DFT results

| formula | space group | system | theory | remark | result |
|---|---|---|---|---|---|
| HgCd2Te2Se | Cmc21, orthorhombic | CB electrons | r2SCAN + spin-orbit coupling | The undoped crystal's own electrons and holes change the coefficient by 10 μV/K or more up to 10¹⁸ per cm³ at 900 K, and the second set's often at heavier doping and lower temperature too. Those values hang on the gap, and on giving electrons and holes the same relaxation time. r2SCAN usually makes a gap too narrow. HSE06 gives these bands a gap of 0.78 eV | thermoelectric power at 900 K and a carrier density of 1e+18 cm⁻³ -226 μV/K; thermoelectric power at 900 K and a carrier density of 1e+19 cm⁻³ -135 μV/K |
| BaTe3 | P-421m, tetragonal | CB electrons | r2SCAN + spin-orbit coupling | The undoped crystal's own electrons and holes change the coefficient by 10 μV/K or more up to 10¹⁸ per cm³ at 900 K, and the second set's often at heavier doping and lower temperature too. Those values hang on the gap, and on giving electrons and holes the same relaxation time. r2SCAN usually makes a gap too narrow. HSE06 gives these bands a gap of 1.38 eV | thermoelectric power at 900 K and a carrier density of 1e+18 cm⁻³ -483 μV/K; thermoelectric power at 900 K and a carrier density of 1e+19 cm⁻³ -472 μV/K; thermoelectric power at 900 K and a carrier density of 1e+20 cm⁻³ -285 μV/K; thermoelectric power at 900 K and a carrier density of 1e+21 cm⁻³ -123 μV/K |
| L12 ScAl3 | - | p-type transport | HSE06 + spin-orbit coupling | - | thermoelectric power at 900 K and a carrier density of 1e+18 cm⁻³ 2 μV/K; thermoelectric power at 900 K and a carrier density of 1e+19 cm⁻³ 2 μV/K; thermoelectric power at 900 K and a carrier density of 1e+20 cm⁻³ 2 μV/K; thermoelectric power at 900 K and a carrier density of 1e+21 cm⁻³ 1 μV/K |
| PdGeS | Pca21, orthorhombic | CB electrons | HSE06 + spin-orbit coupling | - | thermoelectric power at 900 K and a carrier density of 1e+18 cm⁻³ -173 μV/K; thermoelectric power at 900 K and a carrier density of 1e+19 cm⁻³ -289 μV/K; thermoelectric power at 900 K and a carrier density of 1e+20 cm⁻³ -191 μV/K; thermoelectric power at 900 K and a carrier density of 1e+21 cm⁻³ -91 μV/K |
| AlSiO3 | P-31m, trigonal | p-type transport | HSE06 + spin-orbit coupling | - | thermoelectric power at 900 K and a carrier density of 1e+18 cm⁻³ 687 μV/K; thermoelectric power at 900 K and a carrier density of 1e+19 cm⁻³ 489 μV/K; thermoelectric power at 900 K and a carrier density of 1e+20 cm⁻³ 298 μV/K; thermoelectric power at 900 K and a carrier density of 1e+21 cm⁻³ 145 μV/K |
| SrZn2As2 | P-3m1 | holes | HSE06 + spin-orbit coupling | - | thermoelectric power at 900 K and a carrier density of 1e+18 cm⁻³ 552 μV/K; thermoelectric power at 900 K and a carrier density of 1e+19 cm⁻³ 369 μV/K; thermoelectric power at 900 K and a carrier density of 1e+20 cm⁻³ 193 μV/K; thermoelectric power at 900 K and a carrier density of 1e+21 cm⁻³ 80 μV/K |
| SrZnBi2 | I4/mmm, tetragonal | p-type transport | HSE06 + spin-orbit coupling | - | thermoelectric power at 900 K and a carrier density of 1e+18 cm⁻³ -43 μV/K; thermoelectric power at 900 K and a carrier density of 1e+19 cm⁻³ -42 μV/K; thermoelectric power at 900 K and a carrier density of 1e+20 cm⁻³ -31 μV/K; thermoelectric power at 900 K and a carrier density of 1e+21 cm⁻³ 38 μV/K |
| LiNbF6 | R-3, rhombohedral | p-type transport | r2SCAN + spin-orbit coupling | The holes are so heavy that they may hop rather than move in bands, which the calculation assumes | thermoelectric power at 900 K and a carrier density of 1e+18 cm⁻³ 953 μV/K; thermoelectric power at 900 K and a carrier density of 1e+19 cm⁻³ 755 μV/K; thermoelectric power at 900 K and a carrier density of 1e+20 cm⁻³ 556 μV/K; thermoelectric power at 900 K and a carrier density of 1e+21 cm⁻³ 358 μV/K |
| YCuMgSe3 | P21/m | holes | r2SCAN + spin-orbit coupling | The undoped crystal's own electrons and holes change the coefficient by 10 μV/K or more up to 10¹⁸ per cm³ at 900 K, and the second set's often at heavier doping and lower temperature too. Those values hang on the gap, and on giving electrons and holes the same relaxation time. r2SCAN usually makes a gap too narrow | thermoelectric power at 900 K and a carrier density of 1e+18 cm⁻³ 463 μV/K; thermoelectric power at 900 K and a carrier density of 1e+19 cm⁻³ 473 μV/K; thermoelectric power at 900 K and a carrier density of 1e+20 cm⁻³ 278 μV/K; thermoelectric power at 900 K and a carrier density of 1e+21 cm⁻³ 90 μV/K |
| SrSb2O4 | C2/m, monoclinic | CB electrons | HSE06 + spin-orbit coupling | - | thermoelectric power at 900 K and a carrier density of 1e+18 cm⁻³ -766 μV/K; thermoelectric power at 900 K and a carrier density of 1e+19 cm⁻³ -568 μV/K; thermoelectric power at 900 K and a carrier density of 1e+20 cm⁻³ -372 μV/K; thermoelectric power at 900 K and a carrier density of 1e+21 cm⁻³ -193 μV/K |
| RbZn4P3 | P4/mmm, tetragonal | CB electrons | r2SCAN + spin-orbit coupling | The undoped crystal's own electrons and holes change the coefficient by 10 μV/K or more up to 10¹⁸ per cm³ at 600 K and up to 10¹⁹ at 900 K, and the second set's often at heavier doping and lower temperature too. Those values hang on the gap, and on giving electrons and holes the same relaxation time. r2SCAN usually makes a gap too narrow. HSE06 gives these bands a gap of 0.96 eV | thermoelectric power at 900 K and a carrier density of 1e+18 cm⁻³ -145 μV/K; thermoelectric power at 900 K and a carrier density of 1e+19 cm⁻³ -221 μV/K; thermoelectric power at 900 K and a carrier density of 1e+20 cm⁻³ -123 μV/K |
| Cu2MgSiSe4 | Pmn21, orthorhombic | CB electrons | HSE06 + spin-orbit coupling | - | thermoelectric power at 900 K and a carrier density of 1e+18 cm⁻³ -448 μV/K; thermoelectric power at 900 K and a carrier density of 1e+19 cm⁻³ -260 μV/K; thermoelectric power at 900 K and a carrier density of 1e+20 cm⁻³ -142 μV/K |
| Ag2BeSiS4 | I-4 | electrons | HSE06 + spin-orbit coupling | - | thermoelectric power at 900 K and a carrier density of 1e+18 cm⁻³ -516 μV/K; thermoelectric power at 900 K and a carrier density of 1e+19 cm⁻³ -323 μV/K; thermoelectric power at 900 K and a carrier density of 1e+20 cm⁻³ -166 μV/K |
| CaB2S4 | Cccm | holes | HSE06 + spin-orbit coupling | - | thermoelectric power at 900 K and a carrier density of 1e+18 cm⁻³ 696 μV/K; thermoelectric power at 900 K and a carrier density of 1e+19 cm⁻³ 498 μV/K; thermoelectric power at 900 K and a carrier density of 1e+20 cm⁻³ 303 μV/K; thermoelectric power at 900 K and a carrier density of 1e+21 cm⁻³ 126 μV/K |
| Sr2AgCuSe2F2 | P-4m2 | holes | HSE06 + spin-orbit coupling | - | thermoelectric power at 900 K and a carrier density of 1e+18 cm⁻³ 708 μV/K; thermoelectric power at 900 K and a carrier density of 1e+19 cm⁻³ 510 μV/K; thermoelectric power at 900 K and a carrier density of 1e+20 cm⁻³ 315 μV/K; thermoelectric power at 900 K and a carrier density of 1e+21 cm⁻³ 138 μV/K |
| SiO2 | P21/c, monoclinic | CB electrons | r2SCAN + spin-orbit coupling | - | thermoelectric power at 900 K and a carrier density of 1e+18 cm⁻³ -556 μV/K; thermoelectric power at 900 K and a carrier density of 1e+19 cm⁻³ -359 μV/K; thermoelectric power at 900 K and a carrier density of 1e+20 cm⁻³ -174 μV/K |
| NaBaP | P-62m, hexagonal | CB electrons | r2SCAN + spin-orbit coupling | - | thermoelectric power at 900 K and a carrier density of 1e+18 cm⁻³ -560 μV/K; thermoelectric power at 900 K and a carrier density of 1e+19 cm⁻³ -364 μV/K; thermoelectric power at 900 K and a carrier density of 1e+20 cm⁻³ -181 μV/K; thermoelectric power at 900 K and a carrier density of 1e+21 cm⁻³ -63 μV/K |
| Sr3InP3 | Pnma, orthorhombic | CB electrons | HSE06 + spin-orbit coupling | - | thermoelectric power at 900 K and a carrier density of 1e+18 cm⁻³ -579 μV/K; thermoelectric power at 900 K and a carrier density of 1e+19 cm⁻³ -382 μV/K; thermoelectric power at 900 K and a carrier density of 1e+20 cm⁻³ -193 μV/K |
| AgScSe2 | P-3m1, trigonal | CB electrons | HSE06 + spin-orbit coupling | - | thermoelectric power at 900 K and a carrier density of 1e+18 cm⁻³ -718 μV/K; thermoelectric power at 900 K and a carrier density of 1e+19 cm⁻³ -521 μV/K; thermoelectric power at 900 K and a carrier density of 1e+20 cm⁻³ -326 μV/K; thermoelectric power at 900 K and a carrier density of 1e+21 cm⁻³ -151 μV/K |
| BaCaMgBi2 | Cmc21, orthorhombic | p-type transport | HSE06 + spin-orbit coupling | - | thermoelectric power at 900 K and a carrier density of 1e+19 cm⁻³ 75 μV/K; thermoelectric power at 900 K and a carrier density of 1e+20 cm⁻³ 126 μV/K |
| skutterudite CoP3 | - | p-type transport | r2SCAN + spin-orbit coupling | The undoped crystal's own electrons and holes change the coefficient by 10 μV/K or more up to 10¹⁹ per cm³ at 300 K, up to 10¹⁹ at 600 K and up to 10²⁰ at 900 K, and the second set's often at heavier doping and lower temperature too. Those values hang on the overlap, and on giving electrons and holes the same relaxation time. r2SCAN can close a real gap. HSE06 gives these bands a gap of 0.17 eV | thermoelectric power at 900 K and a carrier density of 1e+18 cm⁻³ 12 μV/K; thermoelectric power at 900 K and a carrier density of 1e+19 cm⁻³ 18 μV/K; thermoelectric power at 900 K and a carrier density of 1e+20 cm⁻³ 56 μV/K |
| SrTeS2 | C2/c, monoclinic | p-type transport | r2SCAN + spin-orbit coupling | The undoped crystal's own electrons and holes change the coefficient by 10 μV/K or more up to 10¹⁹ per cm³ at 900 K, and the second set's often at heavier doping and lower temperature too. Those values, of which some even have their sign reversed, hang on the gap, and on giving electrons and holes the same relaxation time. r2SCAN usually makes a gap too narrow. HSE06 gives these bands a gap of 1.45 eV | thermoelectric power at 900 K and a carrier density of 1e+18 cm⁻³ -214 μV/K; thermoelectric power at 900 K and a carrier density of 1e+19 cm⁻³ 510 μV/K; thermoelectric power at 900 K and a carrier density of 1e+20 cm⁻³ 394 μV/K; thermoelectric power at 900 K and a carrier density of 1e+21 cm⁻³ 195 μV/K |
| Ba2ZrTaS6 | P21/c | electrons | r2SCAN + spin-orbit coupling | The undoped crystal's own electrons and holes change the coefficient by 10 μV/K or more up to 10²¹ per cm³ at 300 K, up to 10²¹ at 600 K and up to 10²¹ at 900 K, and the second set's often at heavier doping and lower temperature too. Those values hang on the overlap, and on giving electrons and holes the same relaxation time. r2SCAN can close a real gap. HSE06 gives these bands no gap | thermoelectric power at 900 K and a carrier density of 1e+18 cm⁻³ -29 μV/K; thermoelectric power at 900 K and a carrier density of 1e+19 cm⁻³ -29 μV/K; thermoelectric power at 900 K and a carrier density of 1e+20 cm⁻³ -28 μV/K; thermoelectric power at 900 K and a carrier density of 1e+21 cm⁻³ -21 μV/K |
| Ba3Si6O9N4 | P3, trigonal | CB electrons | HSE06 + spin-orbit coupling | - | thermoelectric power at 900 K and a carrier density of 1e+18 cm⁻³ -532 μV/K; thermoelectric power at 900 K and a carrier density of 1e+19 cm⁻³ -335 μV/K; thermoelectric power at 900 K and a carrier density of 1e+20 cm⁻³ -153 μV/K; thermoelectric power at 900 K and a carrier density of 1e+21 cm⁻³ -37 μV/K |
| Ca2AgTaO6 | P21/m, monoclinic | CB electrons | r2SCAN + spin-orbit coupling | The undoped crystal's own electrons and holes change the coefficient by 10 μV/K or more up to 10¹⁸ per cm³ at 600 K and up to 10¹⁹ at 900 K, and the second set's often at heavier doping and lower temperature too. Those values hang on the gap, and on giving electrons and holes the same relaxation time. r2SCAN usually makes a gap too narrow. HSE06 gives these bands a gap of 1.67 eV | thermoelectric power at 900 K and a carrier density of 1e+18 cm⁻³ -152 μV/K; thermoelectric power at 900 K and a carrier density of 1e+19 cm⁻³ -408 μV/K; thermoelectric power at 900 K and a carrier density of 1e+20 cm⁻³ -341 μV/K; thermoelectric power at 900 K and a carrier density of 1e+21 cm⁻³ -160 μV/K |
| Cs4KLiGa2F12 | R-3m, rhombohedral | CB electrons | r2SCAN + spin-orbit coupling | - | thermoelectric power at 900 K and a carrier density of 1e+18 cm⁻³ -545 μV/K; thermoelectric power at 900 K and a carrier density of 1e+19 cm⁻³ -348 μV/K; thermoelectric power at 900 K and a carrier density of 1e+20 cm⁻³ -164 μV/K |
| BiPdSbO6 | P312, trigonal | p-type transport | r2SCAN + spin-orbit coupling | The undoped crystal's own electrons and holes change the coefficient by 10 μV/K or more up to 10¹⁹ per cm³ at 900 K, and the second set's often at heavier doping and lower temperature too. Those values hang on the gap, and on giving electrons and holes the same relaxation time. r2SCAN usually makes a gap too narrow. HSE06 gives these bands a gap of 1.62 eV | thermoelectric power at 900 K and a carrier density of 1e+18 cm⁻³ 156 μV/K; thermoelectric power at 900 K and a carrier density of 1e+19 cm⁻³ 570 μV/K; thermoelectric power at 900 K and a carrier density of 1e+20 cm⁻³ 388 μV/K; thermoelectric power at 900 K and a carrier density of 1e+21 cm⁻³ 195 μV/K |
| LiH4IO6·H2O | P-1, triclinic | p-type transport | HSE06 + spin-orbit coupling | - | thermoelectric power at 900 K and a carrier density of 1e+18 cm⁻³ 798 μV/K; thermoelectric power at 900 K and a carrier density of 1e+19 cm⁻³ 600 μV/K; thermoelectric power at 900 K and a carrier density of 1e+20 cm⁻³ 402 μV/K; thermoelectric power at 900 K and a carrier density of 1e+21 cm⁻³ 206 μV/K |
| MgCN2 | R-3m, rhombohedral | CB electrons | HSE06 + spin-orbit coupling | - | thermoelectric power at 900 K and a carrier density of 1e+18 cm⁻³ -728 μV/K; thermoelectric power at 900 K and a carrier density of 1e+19 cm⁻³ -530 μV/K; thermoelectric power at 900 K and a carrier density of 1e+20 cm⁻³ -333 μV/K; thermoelectric power at 900 K and a carrier density of 1e+21 cm⁻³ -152 μV/K |
| Dion–Jacobson layered perovskite RbCa2Ta3O10 | - | p-type transport | HSE06 + spin-orbit coupling | - | thermoelectric power at 900 K and a carrier density of 1e+18 cm⁻³ 809 μV/K; thermoelectric power at 900 K and a carrier density of 1e+19 cm⁻³ 611 μV/K; thermoelectric power at 900 K and a carrier density of 1e+20 cm⁻³ 412 μV/K; thermoelectric power at 900 K and a carrier density of 1e+21 cm⁻³ 209 μV/K |
| AgAuIn2O4 | P-6m2, hexagonal | CB electrons | HSE06 + spin-orbit coupling | - | thermoelectric power at 900 K and a carrier density of 1e+18 cm⁻³ -120 μV/K; thermoelectric power at 900 K and a carrier density of 1e+19 cm⁻³ -247 μV/K; thermoelectric power at 900 K and a carrier density of 1e+20 cm⁻³ -136 μV/K |
| Y3GaS6 | Cmc21, orthorhombic | p-type transport | r2SCAN + spin-orbit coupling | - | thermoelectric power at 900 K and a carrier density of 1e+18 cm⁻³ 760 μV/K; thermoelectric power at 900 K and a carrier density of 1e+19 cm⁻³ 562 μV/K; thermoelectric power at 900 K and a carrier density of 1e+20 cm⁻³ 366 μV/K; thermoelectric power at 900 K and a carrier density of 1e+21 cm⁻³ 186 μV/K |